## Ni3In2Bi (space group P6/mmm)
r2SCAN+rVV10 results
cell volume (Z = 1): 104.3 Å³

## Zr3Ti3Mo4Te3Se7S10 (space group P3)
r2SCAN+rVV10 results
cell volume (30 atoms): 680.7 Å³

## CuIn2WO4 (space group P2/m)
r²SCAN results
cell volume (80 atoms): 1105 Å³

## VCoGe (space group F-43m)
r²SCAN results
cell volume (12 atoms): 163.5 Å³